DFT results

cubic Mg13Ca [Fm-3c, No. 226] by r2SCAN meta-GGA → d_NN(Mg–Mg) 3.00 Å, nearest-neighbour Ca–Mg distance 4.12 Å
orthorhombic Co6CaGe6 [Immm, No. 71] by r2SCAN meta-GGA → total magnetic moment per atom 0.0 μB per atom